We ran GGA-PBE on CSi3 (No. 10) and found that its unit cell volume (Z = 2) is 121.2 Å³. When VPt7Ge2 (No. 139) is calculated with MACE-MPA-0 (machine-learned potential), the unit cell volume is 323.0 Å³ and the number of formula units Z is 2. When NiCo3GeSi3 (No. 146) is calculated with PET-OMat-S (machine-learned potential), the unit cell volume (hexagonal axes) is 272.9 Å³ and the number of atoms in the cell is 24. We ran GGA-PBEsol on W3Ge (No. 123) and found that its unit cell volume is 61.25 Å³ and its number of atoms in the cell is 4. When Al4PAs3 (P3m1) is calculated with BEEF-vdW, the unit cell volume is 183.6 Å³, the number of formula units Z is 1 and the volume per atom is 22.95 Å³. When In4P2AsSb (No. 25) is calculated with r²SCAN, the unit cell volume is 228.6 Å³ and the number of formula units Z is 1. We ran LDA on ScI3O9 (P63) and found that its unit cell volume is 368.0 Å³ and its number of atoms in the cell is 26. We ran r²SCAN-L on AlSiO3 (No. 162) and found that its unit cell volume is 107.2 Å³ and its number of atoms in the cell is 10.